Simulation summary

- AuAgSn₈ (C222, #21): PBEsol unit-cell volume (Z = 2) 496.5 Å³, volume per atom 24.82 Å³